## chalcopyrite ZnSnP2 in I-42d
r²SCAN results
maximum directional lattice thermal conductivity at 300 K from the Boltzmann transport equation with r2SCAN: 38.88 W/mK

## In4P2Te3 in Imm2, temperature: 300
r2SCAN+rVV10 results
maximum directional lattice thermal conductivity at 300 K from the Boltzmann transport equation with r2SCAN: 5.97 W/mK
isotopically pure average lattice thermal conductivity at 300 K (r2SCAN, BTE): 3.65 W/mK
four-phonon scattering rate of heat-carrying phonons normalized to their total rate at 300 K (Boltzmann equation, r2SCAN functional): 22.8 %
Λ50 at 300 K (phonon BTE, r2SCAN): 37.4 nm
aa component of the lattice thermal conductivity tensor at 300 K (BTE with r2SCAN force constants): 5.97 W/mK
component of the lattice thermal conductivity tensor along b at 300 K (DFT-r2SCAN, BTE): 2.10 W/mK

## ordered BeTe0.75Se0.25 in P-4m2
r²SCAN results
maximum directional lattice thermal conductivity at 300 K from the Boltzmann transport equation with r2SCAN: 44.35 W/mK
increase in κL from natural abundance to isotopically pure at 300 K in r2SCAN: 37.98 %

## Rh3IrS6 in P-1, temperature: 300
r2SCAN+rVV10 results
maximum directional lattice thermal conductivity at 300 K from the Boltzmann transport equation with r2SCAN: 24.64 W/mK
isotopically pure average lattice thermal conductivity at 300 K (r2SCAN, BTE): 21.34 W/mK
four-phonon scattering rate of heat-carrying phonons normalized to their total rate at 300 K (Boltzmann equation, r2SCAN functional): 1.8 %
Λ50 at 300 K (phonon BTE, r2SCAN): 132.0 nm
aa component of the lattice thermal conductivity tensor at 300 K (BTE with r2SCAN force constants): 17.54 W/mK
component of the lattice thermal conductivity tensor along b at 300 K (DFT-r2SCAN, BTE): 24.55 W/mK

## K2Zn3O4 in C2/c
r²SCAN results
maximum directional lattice thermal conductivity at 300 K from the Boltzmann transport equation with r2SCAN: 3.53 W/mK

## MgFeTi4O10 in Amm2, temperature: 300
r²SCAN results
remark: without scattering by spins
maximum directional lattice thermal conductivity at 300 K from the Boltzmann transport equation with r2SCAN: 7.63 W/mK
isotopically pure average lattice thermal conductivity at 300 K (r2SCAN, BTE): 6.83 W/mK
aa component of the lattice thermal conductivity tensor at 300 K (BTE with r2SCAN force constants): 6.06 W/mK
component of the lattice thermal conductivity tensor along b at 300 K (DFT-r2SCAN, BTE): 7.63 W/mK
lattice thermal conductivity along [001] at 300 K obtained by solving the BTE with r2SCAN force constants: 6.74 W/mK

## MgGa2SnN4 in I-42m
r²SCAN results
maximum directional lattice thermal conductivity at 300 K from the Boltzmann transport equation with r2SCAN: 69.81 W/mK

## ordered MgTe0.75S0.25 in R3m
r2SCAN+rVV10 results
maximum directional lattice thermal conductivity at 300 K from the Boltzmann transport equation with r2SCAN: 7.58 W/mK